Simulation summary

## Hg2TeF5 in C2
r²SCAN+rVV10 results
cell volume (48 atoms): 925.0 Å³
volume per atom: 19.27 Å³

## Cu2Mg3O2(AsO4)2 in No. 2
r²SCAN+U results
unit cell volume: 206.9 Å³
number of atoms in the cell: 17

## IrAgCu2 in No. 156
PBE results
cell volume: 56.64 Å³
number of formula units Z: 1
volume per atom: 14.16 Å³

## Ga8Pb in No. 139
SevenNet-l3i5 (machine-learned potential) results
volume of the unit cell (18 atoms): 372.3 Å³

## Ca5GeP2 in No. 62
r2SCAN results
cell volume V (Z = 4): 873.6 Å³

## Ge2H6O2Te in No. 63
r²SCAN+D3(BJ) results
unit cell volume (44 atoms): 620.3 Å³

## Ba3Cu2HgO6 in P4/mmm
r²SCAN+U results
cell volume (Z = 1): 206.8 Å³
volume per atom: 17.23 Å³

## Rb3LiNp3S8 in No. 166
r²SCAN+rVV10 results
unit cell volume (hexagonal axes): 1278 Å³
number of formula units Z: 3

## BeZn3Se2S2 in No. 35
HSE06 results
unit cell volume: 318.7 Å³
number of atoms in the cell: 16

## In(OH)3 in No. 148
PBE0 results
cell volume (hexagonal axes): 763.6 Å³
number of atoms in the cell: 84

## Ge2As2Se5 in P-3m1
optB86b-vdW results
unit-cell volume: 204.5 Å³
number of atoms in the cell: 9
volume per atom: 22.72 Å³

## Y2Sc2CSn2 in No. 139
LDA results
unit cell volume (Z = 2): 302.5 Å³
volume per atom: 21.61 Å³

## WC-type MoN
PBEsol results
cell volume V: 19.77 Å³
number of atoms in the cell: 2

## Ca3AlN3 in P21/c
r2SCAN results
unit cell volume: 407.1 Å³
number of formula units Z: 4

## InSb
r2SCAN results
cell volume V: 281.8 Å³
number of formula units Z: 4

## RbFeF3 in No. 12
r2SCAN results
volume of the conventional unit cell (Z = 8): 604.0 Å³
volume per atom: 15.10 Å³